First-principles data

At the PBEsol level, K₂YO₆I (Fm3̄m) ((001)-plane biaxial strain: +1%) shows a lowest ω_opt(Γ) (< 0 if imaginary) of 99.27 cm⁻¹. At the HSE06 level, CrB-type YGe (uniaxially strained by -2.4% along [100]) shows a lowest ω_opt(Γ) (< 0 if imaginary) of 112.1 cm⁻¹. According to r²SCAN, BaScAgSe₃ (Cmcm) has a lowest ω_opt(Γ) (< 0 if imaginary) of 43.20 cm⁻¹. At the PBEsol level, RbZn4P2As (P4/mmm) shows a lowest ω_opt(Γ) (< 0 if imaginary) of -60.57 cm⁻¹. According to spline MEAM (force field), A15 W (+1.5% equibiaxial strain in (001), other strain components zero) has a lowest ω_opt(Γ) (< 0 if imaginary) of 50.63 cm⁻¹. According to SevenNet-l3i5 (machine-learned potential), Rb₂K₂CdBi₂ (R3̄m) has a lowest ω_opt(Γ) (< 0 if imaginary) of 18.02 cm⁻¹. At the PET-MAD-S 1.6 (machine-learned potential) level, Au₂SnP₂ (P3̄m1) shows a lowest ω_opt(Γ) (< 0 if imaginary) of 55.62 cm⁻¹. At the PBEsol level, SrO₂ (Immm) (7.5 GPa) shows a lowest ω_opt(Γ) (< 0 if imaginary) of 205.0 cm⁻¹.